B2 VRu
functional: r²SCAN
Raman scattering efficiency of the most intense mode: 0 ×10⁻⁹ per cm per sr
total Raman scattering efficiency: 0 ×10⁻⁹ per cm per sr

DyAs (Fm-3m)
functional: r²SCAN
Raman scattering efficiency of the most intense mode: 0 ×10⁻⁹ per cm per sr
total Raman scattering efficiency: 0 ×10⁻⁹ per cm per sr